First-principles data

[r²SCAN] ZrNiSi2 (P4/nmm): unit cell volume (8 atoms) = 121.5 Å³
[HSEsol] Sr3BiO (Pm-3m): unit cell volume = 133.9 Å³, number of formula units Z = 1
[r²SCAN] Ti4W (I4/m): unit cell volume (Z = 2) = 169.2 Å³
[r²SCAN] Ir3As13 (R-3): unit cell volume (hexagonal axes) = 970.6 Å³, number of formula units Z = 3, volume per atom = 20.22 Å³
[GGA-PBE] O3-type NaCrS2 (R-3m): unit cell volume (hexagonal axes, Z = 3) = 217.9 Å³
[LAK] TiMo (Pm-3m): unit cell volume (Z = 1) = 33.00 Å³
[r²SCAN] Ca2ZrN2 (P-3m1): unit cell volume (5 atoms) = 86.75 Å³
[SevenNet-l3i5 (machine-learned potential)] Ba2AgO4 (I4/mmm): unit cell volume = 238.7 Å³, number of atoms in the cell = 14
[GGA-PBE] Cd (I4/mmm): unit cell volume (2 atoms) = 46.51 Å³
[HSE12] Sc2AsTe (P6_3/mmc): unit cell volume (8 atoms) = 180.4 Å³
[SevenNet-0 (machine-learned potential)] α″-Fe8N (remark: doubtful: it relaxed to a cell whose proportions differ from the given one's by over 8%): unit cell volume (Z = 2) = 199.8 Å³
[PET-OMat-S (machine-learned potential)] MgPb2SnS4 (P2/m): unit cell volume = 194.1 Å³, number of formula units Z = 1, volume per atom = 24.26 Å³